Computed values

At the PET-OMAD-S (machine-learned potential) level, Hf3PbO8 (hafnium lead oxide) (space group No. 215) shows a cell volume V (Z = 1) of 134.5 Å³.
According to TM, GaInS2 (gallium indium sulfide) (space group No. 166) has a volume of the conventional unit cell (hexagonal axes) of 244.0 Å³, a number of formula units Z of 3 and a volume per atom of 20.33 Å³.
According to PET-OMAD-S (machine-learned potential), GaAl2P2As (space group I-4m2) has a unit-cell volume (12 atoms) of 253.6 Å³.
According to PBE+D3(BJ), Sr2CuO2I2 (space group I4/mmm) has a unit cell volume (Z = 2) of 318.3 Å³.
According to r2SCAN, MgPd2Sn (space group Fm-3m) has a unit cell volume of 267.2 Å³, a number of formula units Z of 4 and a volume per atom of 16.70 Å³.
At the PET-OMat-S+D3(BJ) (machine-learned potential) level, YAuOS (space group Cmme) shows a cell volume of 274.3 Å³ and a number of formula units Z of 4.
At the BEEF-vdW level, RuSiO4 (space group No. 65) shows a volume of the unit cell of 113.1 Å³ and a number of atoms in the cell of 12.
At the Stillinger-Weber (force field) level, Hg7S4Se3 (space group No. 160) shows a volume of the conventional unit cell (hexagonal axes) of 1107 Å³, a number of atoms in the cell of 42 and a volume per atom of 26.35 Å³.